Crystal, Space group, Theory, Unit cell volume (Z = 2) [Å³]
NdTcAsO, P4/nmm, r2SCAN, 142.7